With r²SCAN, we obtain for BaRhZn3 [Imma] a small-sphere absorption in water over the 400–700 nm range of 20 μm²/μm³ and a small-sphere absorption in water over the 700–1350 nm range of 9.4 μm²/μm³.
With r²SCAN, we obtain for AgPd3Te [No. 11] a small-sphere absorption in water over the 400–700 nm range of 19 μm²/μm³ and a small-sphere absorption in water over the 700–1350 nm range of 5.0 μm²/μm³.
With r²SCAN, we obtain for SnGaPt4Sc2 [No. 38] a small-sphere absorption in water over the 400–700 nm range of 15 μm²/μm³ and a small-sphere absorption in water over the 700–1350 nm range of 5.0 μm²/μm³.
Calculations on TaHfN [No. 156] with r²SCAN yield a small-sphere absorption in water over the 400–700 nm range of 15 μm²/μm³ and a small-sphere absorption in water over the 700–1350 nm range of 4.8 μm²/μm³.
Calculations on BaAl2 [Imma] with r²SCAN yield a small-sphere absorption in water over the 400–700 nm range of 10 μm²/μm³ and a small-sphere absorption in water over the 700–1350 nm range of 3.3 μm²/μm³.
Calculations on Ga2PtRh3 [No. 26] with r²SCAN yield a small-sphere absorption in water over the 400–700 nm range of 15 μm²/μm³ and a small-sphere absorption in water over the 700–1350 nm range of 3.5 μm²/μm³.
With r²SCAN, we obtain for SnPt2Sr2 [No. 71] a small-sphere absorption in water over the 400–700 nm range of 23 μm²/μm³ and a small-sphere absorption in water over the 700–1350 nm range of 5.9 μm²/μm³.
With r²SCAN, we obtain for Pt2Pd3Ca [No. 191] a small-sphere absorption in water over the 400–700 nm range of 18 μm²/μm³ and a small-sphere absorption in water over the 700–1350 nm range of 4.0 μm²/μm³.
Calculations on Al4GaPt3La2 [No. 115] with r²SCAN yield a small-sphere absorption in water over the 400–700 nm range of 22 μm²/μm³ and a small-sphere absorption in water over the 700–1350 nm range of 5.4 μm²/μm³.
Calculations on Sn2Ni9Ti [No. 123] with r²SCAN yield a small-sphere absorption in water over the 400–700 nm range of 15 μm²/μm³ and a small-sphere absorption in water over the 700–1350 nm range of 2.7 μm²/μm³.
With r²SCAN, we obtain for In4Pd2IrBa [No. 166] a small-sphere absorption in water over the 400–700 nm range of 24 μm²/μm³ and a small-sphere absorption in water over the 700–1350 nm range of 5.6 μm²/μm³.
With r²SCAN, we obtain for Al6Cu2Pt [No. 71] a small-sphere absorption in water over the 400–700 nm range of 23 μm²/μm³ and a small-sphere absorption in water over the 700–1350 nm range of 1.7 μm²/μm³.
With r²SCAN, we obtain for ZnCu3Sr2 [No. 69] a small-sphere absorption in water over the 400–700 nm range of 28 μm²/μm³ and a small-sphere absorption in water over the 700–1350 nm range of 8.6 μm²/μm³.
With r²SCAN, we obtain for YCo2Zn5 [Immm] a small-sphere absorption in water over the 400–700 nm range of 17 μm²/μm³ and a small-sphere absorption in water over the 700–1350 nm range of 3.3 μm²/μm³.
Calculations on Ga4Mg3 [No. 71] with r²SCAN yield a small-sphere absorption in water over the 400–700 nm range of 5.1 μm²/μm³ and a small-sphere absorption in water over the 700–1350 nm range of 1.7 μm²/μm³.
Calculations on Sc6Zn2Al [Immm] with r²SCAN yield a small-sphere absorption in water over the 400–700 nm range of 23 μm²/μm³ and a small-sphere absorption in water over the 700–1350 nm range of 5.2 μm²/μm³.